GeAs4Te7 (space group P-3m1)
functional: r²SCAN+D4
compression modulus: 35 GPa